orthorhombic Li2Si2O5 (No. 37)
functional: r2SCAN
Pugh ratio (K/G): 1.57
longitudinal sound velocity vL: 7.88 km s⁻¹
vt: 4.62 km s⁻¹
average elastic wave velocity vm: 5.13 km s⁻¹
Debye temp.: 681 K
minimum phonon thermal conductivity: 1.9 W/(m·K)

pseudo-hollandite TlCr5Se8
functional: r2SCAN
Pugh ratio (K/G): 1.76
longitudinal sound velocity vL: 3.95 km s⁻¹
vt: 2.25 km s⁻¹
average elastic wave velocity vm: 2.50 km s⁻¹
Debye temp.: 266 K
minimum phonon thermal conductivity: 0.60 W/(m·K)

orthorhombic Na2Ca2(CO3)3 (No. 38)
functional: r2SCAN
Pugh ratio (K/G): 1.89
longitudinal sound velocity vL: 6.64 km s⁻¹
vt: 3.70 km s⁻¹
average elastic wave velocity vm: 4.12 km s⁻¹
Debye temp.: 535 K
minimum phonon thermal conductivity: 1.5 W/(m·K)

tetragonal MnPd5S (No. 123)
functional: r2SCAN
remark: metallic, and in good metals electrons carry most of the heat
Pugh ratio (K/G): 3.14
longitudinal sound velocity vL: 4.80 km s⁻¹
vt: 2.27 km s⁻¹
average elastic wave velocity vm: 2.55 km s⁻¹
Debye temp.: 307 K
minimum phonon thermal conductivity: 0.85 W/(m·K)